Cr3Ge (Pm-3n), Ge 3d core level, reference: germanium, in space group 227 by r2SCAN meta-GGA → BE relative to EF 28.84 eV, XPS chemical shift -0.52 eV, ΔBE (initial-state contribution) -0.24 eV, core-hole screening contribution to the binding energy shift -0.28 eV
V3B2 (P4/mbm), vanadium 2p core state, reference: vanadium, in space group 229 by r2SCAN meta-GGA → BE relative to EF 512.49 eV, XPS chemical shift 0.39 eV, ΔBE (initial-state contribution) 0.16 eV, core-hole screening contribution to the binding energy shift 0.23 eV
Pd8Cu2Ag (C2/m), palladium 3d core state, reference: palladium, in space group 225 by r2SCAN meta-GGA → BE relative to EF 335.17 eV, XPS chemical shift 0.09 eV, ΔBE (initial-state contribution) -0.15 eV, core-hole screening contribution to the binding energy shift 0.24 eV
Ag2SnSe3 (Imm2), silver 3d core state, reference: silver, in space group 225 by r2SCAN meta-GGA → BE relative to EF 367.87 eV, XPS chemical shift -0.43 eV, ΔBE (initial-state contribution) -1.17 eV, core-hole screening contribution to the binding energy shift 0.74 eV
PdAl2 (Fm-3m), aluminum 2p3/2 core state by HSE06 hybrid DFT → BE relative to EF 72.61 eV
YTi2Al20 (Fd-3m), yttrium 3d core state, reference: yttrium, in space group 194 by r2SCAN meta-GGA → BE relative to EF 156.29 eV, XPS chemical shift 0.49 eV, ΔBE (initial-state contribution) 0.25 eV, core-hole screening contribution to the binding energy shift 0.24 eV
Zr2Si (I4/mcm), Zr 3d core level, reference: zirconium, in space group 194 by r2SCAN meta-GGA → BE relative to EF 178.49 eV, XPS chemical shift -0.31 eV, ΔBE (initial-state contribution) -0.46 eV, core-hole screening contribution to the binding energy shift 0.15 eV
CrRh2Te4 (C2/m), tellurium 3d core state, reference: NiTe2, in space group 164 by r2SCAN meta-GGA → BE relative to EF 572.96 eV, XPS chemical shift 0.34 eV, ΔBE (initial-state contribution) 0.10 eV, core-hole screening contribution to the binding energy shift 0.24 eV
Ti2ZnN (R-3m), nitrogen 1s core state, reference: TiN, in space group 225 by r2SCAN meta-GGA → BE relative to EF 397.36 eV, XPS chemical shift 0.19 eV, ΔBE (initial-state contribution) 0.06 eV, core-hole screening contribution to the binding energy shift 0.14 eV
hexagonal YSi2, silicon 2p core state, reference: silicon, in space group 227 by r2SCAN meta-GGA → BE relative to EF 98.96 eV, XPS chemical shift 0.17 eV, ΔBE (initial-state contribution) 0.81 eV, core-hole screening contribution to the binding energy shift -0.63 eV
CrB-type YSi, yttrium 3d core state, reference: yttrium, in space group 194 by r2SCAN meta-GGA → BE relative to EF 155.60 eV, XPS chemical shift -0.20 eV, ΔBE (initial-state contribution) -0.39 eV, core-hole screening contribution to the binding energy shift 0.19 eV
CsCl-type RuSi (Pm-3m), ruthenium 3d core state, reference: ruthenium, in space group 194 by r2SCAN meta-GGA → BE relative to EF 280.30 eV, XPS chemical shift 0.30 eV, ΔBE (initial-state contribution) -0.05 eV, core-hole screening contribution to the binding energy shift 0.35 eV
Ti3SiN4 (Pm-3m), N 1s core level, reference: TiN, in space group 225 by r2SCAN meta-GGA → BE relative to EF 397.49 eV, XPS chemical shift 0.32 eV, ΔBE (initial-state contribution) 0.34 eV, core-hole screening contribution to the binding energy shift -0.03 eV
Chevrel-phase YMo6S8, sulfur 2p3/2 core state by HSE06 hybrid DFT → BE relative to EF 161.10 eV
Cu2Al3 (P-3m1), aluminum 2p core state, reference: aluminium, in space group 225 by r2SCAN meta-GGA → BE relative to EF 72.97 eV, XPS chemical shift 0.27 eV, ΔBE (initial-state contribution) 0.16 eV, core-hole screening contribution to the binding energy shift 0.11 eV
Ta3Al2C (P4132), Ta 4f7/2 core level by HSE06 hybrid DFT → BE relative to EF 22.51 eV
RhSn (P2_13), tin 3d core state, reference: white tin, in space group 141 by r2SCAN meta-GGA → BE relative to EF 485.18 eV, XPS chemical shift 0.28 eV, ΔBE (initial-state contribution) -0.03 eV, core-hole screening contribution to the binding energy shift 0.30 eV